Simulation summary

2H-molybdenum(IV) telluride (space group P6_3/mmc), antimony-for-tellurium substitution (SbTe) by r2SCAN+rVV10 with HSE06 band edges (remark: further charges may be stable) -> transition level above valence band (0/-1) 0.08 eV, transition level below conduction band (0/-1) 1.11 eV
orthorhombic O20 Sn7 Ti3 (space group Cmmm), titanium vacancy (VTi), site 2a at 0 0 0 by r2SCAN with HSE06 band edges -> transition level above valence band (0/-3) 1.64 eV, transition level below conduction band (0/-3) 2.07 eV
tetragonal O6 Sc2 W1 (space group P4_2/mnm), chlorine-for-oxygen substitution (ClO), site 4f at 0.29 0.29 0 by r2SCAN with HSE06 band edges (remark: further charges may be stable) -> transition level above valence band (+1/0) 3.20 eV, transition level below conduction band (+1/0) 0.73 eV
amorphous Hf2Si2O5N2, interstitial C, mean over sites by HSE06 (remark: this method failed its lab check in oxides; a learned potential made the glass; often metastable) -> transition level above valence band (-2/-3) 4.44 eV, transition level below conduction band (-2/-3) -0.06 eV, transition level above valence band (+1/-1) 2.44 eV, transition level below conduction band (+1/-1) 1.94 eV
Ca2AgBiS4 (space group Fmm2), La on Ca's site by DD-RSH-CAM -> transition level above valence band (+1/0) 1.42 eV, transition level below conduction band (+1/0) 0.00 eV
triclinic Ge8 S1 Se7 (space group P-1), fluorine-for-sulfur substitution (FS) by HSE06 -> transition level above valence band (+1/-1) 1.04 eV, transition level below conduction band (+1/-1) 0.38 eV
monoclinic silver fluorophosphate (Ag2PO3F) (space group C2/c), carbon-for-oxygen substitution (CO), site 8f at 0.18 0.34 0.32 by DD-RSH-CAM -> transition level above valence band (+1/0) 1.34 eV, transition level below conduction band (+1/0) 3.29 eV, transition level above valence band (0/-1) 2.98 eV, transition level below conduction band (0/-1) 1.65 eV, transition level above valence band (-1/-2) 4.09 eV, transition level below conduction band (-1/-2) 0.54 eV
cubic yttrium tetrahydroborate (Y(BH4)3) (space group Fm-3c), lithium interstitial (Li_i) by r2SCAN with HSE06 band edges -> transition level above valence band (+1/0) 5.27 eV, transition level below conduction band (+1/0) 0.62 eV
monoclinic aluminum orthoniobate (space group C2/m), hydrogen interstitial (H_i) by HSE06 -> transition level above valence band (+1/0) 4.10 eV, transition level below conduction band (+1/0) 1.02 eV, transition level above valence band (0/-1) 4.63 eV, transition level below conduction band (0/-1) 0.49 eV
tetragonal As4 Ga2 Mg1 Si1 (space group I-42m), gallium on the magnesium site (GaMg) by r2SCAN with HSE06 band edges -> transition level above valence band (+1/0) 1.54 eV, transition level below conduction band (+1/0) 0.01 eV
hexagonal Se4 Te2 W3 (space group P-6m2), tellurium on the tungsten site (TeW), site 1a at 0 0 0 by r2SCAN+rVV10 with HSE06 band edges (remark: further charges may be stable) -> transition level above valence band (+2/+1) 0.20 eV, transition level below conduction band (+2/+1) 0.89 eV, transition level above valence band (+1/0) 0.46 eV, transition level below conduction band (+1/0) 0.63 eV, transition level above valence band (0/-1) 0.84 eV, transition level below conduction band (0/-1) 0.25 eV
Li2GeO3 (space group Cmc21), N on O's site, site 4a at 0 0.37 0.86 by HSE06 (remark: further charges may be stable) -> transition level above valence band (0/-1) 2.39 eV, transition level below conduction band (0/-1) 3.28 eV
ferroelectric orthorhombic hafnium(IV) oxide, gold interstitial (Au_i) by HSE06 (remark: further charges may be stable) -> transition level above valence band (+4/+3) 0.23 eV, transition level below conduction band (+4/+3) 5.85 eV, transition level above valence band (+3/+2) 1.65 eV, transition level below conduction band (+3/+2) 4.43 eV, transition level above valence band (+2/+1) 1.67 eV, transition level below conduction band (+2/+1) 4.42 eV
Mg2TeSe (space group I-42d), interstitial Se by HSE06 -> transition level above valence band (+1/0) 0.56 eV, transition level below conduction band (+1/0) 2.71 eV, transition level above valence band (0/-2) 2.63 eV, transition level below conduction band (0/-2) 0.64 eV
tetragonal Se1 Te1 Zn2 (space group P-4m2), hydrogen interstitial (H_i) by DD-RSH-CAM -> transition level above valence band (+1/-1) 1.45 eV, transition level below conduction band (+1/-1) 0.98 eV
Si2ON2 (space group Cmc21), Nb on Si's site by DD-RSH-CAM -> transition level above valence band (-2/-3) 7.69 eV, transition level below conduction band (-2/-3) 0.44 eV
Mg4ZnO5 (space group C2/m), interstitial Zn by r2SCAN with HSE06 band edges (remark: further charges may be stable) -> transition level above valence band (+2/+1) 3.84 eV, transition level below conduction band (+2/+1) 1.56 eV, transition level above valence band (+1/0) 4.33 eV, transition level below conduction band (+1/0) 1.07 eV
monoclinic I5 Rb3 Tl2 (space group C2/m), iodine self-interstitial (I_i) by HSE06 -> transition level above valence band (+1/0) 1.24 eV, transition level below conduction band (+1/0) 2.56 eV, transition level above valence band (0/-1) 1.39 eV, transition level below conduction band (0/-1) 2.41 eV
CsOH·3H2O (space group P21/c), interstitial H by r2SCAN+rVV10 with HSE06 band edges -> transition level above valence band (+1/-1) 4.45 eV, transition level below conduction band (+1/-1) 2.06 eV
orthorhombic Ag1 Ba1 Se3 Y1 (space group Cmcm), yttrium on the barium site (YBa) by r2SCAN+rVV10 with HSE06 band edges -> transition level above valence band (+1/0) 2.03 eV, transition level below conduction band (+1/0) 0.04 eV
HoMoB4 (space group Pbam), interstitial H by r2SCAN with HSE06 band edges (remark: 4f levels left out) -> transition level above valence band (+1/0) 0.50 eV, transition level below conduction band (+1/0) 0.01 eV
cubic Mg1 Se8 Zn7 (space group F-43m), hydrogen interstitial (H_i) by DD-RSH-CAM -> transition level above valence band (+1/-1) 2.08 eV, transition level below conduction band (+1/-1) 1.09 eV
C9H10N4S2 (space group P-1), C vacancy, site 2i at 0.09 0.72 0.44 by r2SCAN+rVV10 with HSE06 band edges -> transition level above valence band (0/-1) 2.77 eV, transition level below conduction band (0/-1) 1.43 eV
calcite-type magnesium carbonate, scandium-for-magnesium substitution (ScMg) by HSE06 -> transition level above valence band (-2/-3) 7.09 eV, transition level below conduction band (-2/-3) 0.07 eV